Calculated properties

[PBE] PdMgGd [P6̄2m]: density = 7.12 g/cm³, energy relative to the most stable decomposition products = -23 meV atom⁻¹, atomization energy per atom = 3.64 eV atom⁻¹, DOS(EF) = 1.00 per eV per atom
[r²SCAN+rVV10] ScAgRb₄F₁₀ [P4/mmm]: ΔEf = -2.90 eV atom⁻¹
[PBE] NiCoO₂ [R3̄m], +1.5% uniaxial strain along [0001]: magnetic moment per atom = 0.25 Bohr magnetons per atom
[r²SCAN+U] WK₂F₇ [P2₁]: volume = 18.2 Å³/atom
[r2SCAN] LaCeSiI [P3m1]: volume = 33.1 Å³/atom
[r2SCAN] Pr₆O₁₀ [P1]: ΔEf = -3.33 eV atom⁻¹
[r²SCAN+U] PdMnF₆ [Fm3̄m]: density = 3.77 g/cm³
[PBE] InScN2 [P-4m2], on the lattice of InGaN2: calculated lowest direct band-gap energy E_dir = 2.169 eV
[r2SCAN] Pt [Fm-3m]: elastic tensor component C44 = 57.75 GPa, direction-averaged ωp = 8.862 eV, ⟨ρλ⟩ (orientational average) = 3.583 10⁻¹⁶ Ω m², ν (Hill average) = 0.411, speed of sound (longitudinal, polycrystalline) = 4.015 km/s, shear sound speed (polycrystalline) = 1.563 km/s [observed: C44 = 77 GPa (fcc), plasma energy = 6.6 eV (300 K, infrared Drude fit), Poisson's ratio = 0.39 (298 K, annealed), longitudinal speed of sound = 3900 m/s (298 K), transverse speed of sound = 1730 m/s (293 K)]
[HSE06] ScZnCsTe₃ [Cmcm]: calculated band-gap energy = 1.78 eV
[r2SCAN] InPb2Bi [R-3m]: ΔEf = 0.08 eV atom⁻¹
[LDA] zinc-blende AlAs: calculated lowest direct band-gap energy E_dir = 1.746 eV [observed: smallest direct gap = 3.0 eV (298 K)]
[r2SCAN] cubic ReO3 [Pm-3m], (111) surface, another cut: surface energy σ = 2.47 J/m^2
[PBEsol] AlGa₂SbAs₂ [Imm2]: harmonic average of the effective mass of holes over crystal directions = 0.084 m_0, Hill-averaged shear modulus GH = 36.64 GPa, E_Hill = 92.04 GPa, ν (Hill average) = 0.256, empirical-model Hv = 5.533 GPa
[r2SCAN] Pt₃Ac₂Si [R3̄m]: density = 14.14 g/cm³, atomization energy per atom = 5.73 eV atom⁻¹, DOS(EF) = 0.492 per eV per atom
[PBEsol] HfSi5N8 [R-3m]: static dielectric constant = 21.9
[PBE] InNaSe₂ [R3̄m]: density = 4.93 g/cm³, energy relative to the most stable decomposition products = 20 meV atom⁻¹, atomization energy per atom = 2.96 eV atom⁻¹
[PBEsol] Hf₂NS [P6₃/mmc]: volume = 14.0 Å³/atom
[BEEF-vdW] AlGa₄CoTi [P4/mmm]: ΔEf = -0.29 eV atom⁻¹
[PBE] NiScSb [Pnma]: volume = 18.4 Å³/atom
[r2SCAN] MnAs2 [Pnnm]: volume = 18.5 Å³/atom
[HSE06] Pd₃Cs₂S₄ [Fmmm]: calculated band-gap energy = 2.36 eV
[PBEsol+DMFT at 600 K] BaMn2O3 [Immm], double counting: following, kelvin: 600: share of the density of states projected onto magnetic ions at the poorer gap edge in dynamical mean-field theory (0 if there is no gap or a wide band sets it) = 0.0 %, mean long-time local moment on manganese in dynamical mean-field theory = 4.8 Bohr magnetons
[r2SCAN] Au₄Dy₃Pr₂ [P6₃/mcm]: bulk modulus B0 = 64 GPa